Calculated properties

Within rVV10, spinel CoCr2O4 [Fd-3m] is found to have a lattice parameter along the a axis of 8.381 Å. As measured, CoCr2O4 (Fd-3m) has a = 8.319 Å (spinel).
Within HSE, Cd4Pb6S5Se4Te [Pm] (ε_[100] = -3%, uniaxial) is found to have a lattice parameter along the a axis of 7.083 Å, a lattice constant b of 4.204 Å, a cell length c of 17.37 Å, a ρ of 7.447 g/cm³, a mean nearest-neighbour (NN) spacing of 2.867 Å and a distance from cadmium to the closest atom in its first coordination shell of 2.631 Å.
Within r²SCAN, Sb replacing Zn (Sb_Zn) (site 1 of 2) in CdSe4Zn3 [P-4m2] (4.17% Sb-doped) is found to have a lattice parameter along the a axis of 4.118 Å, a cell length c of 11.59 Å, a mean distance between the dopant and its 4 nearest neighbours of 2.810 Å and a ΔV/V (per-atom volumes) of 1.779 %.
Fe3NiZr8 [P422] was studied in GGA-PBEsol, where its lattice parameter along the a axis equals 6.223 Å, its cell length c equals 5.573 Å, its ρ equals 7.356 g/cm³ and its mean nearest-neighbour (NN) spacing equals 2.665 Å.